First-principles data

compound  symmetry  functional  result
SnOS  P213, no. 198  hybrid DFT (HSE06)  theoretical lowest direct band-gap energy E_dir 1.157 eV
LiBaBr3  Cmcm, no. 63  r2SCAN+rVV10  density 4.49 g/cm³; ΔE vs. competing phases 22 meV per atom; energy of cohesion 3.87 eV per atom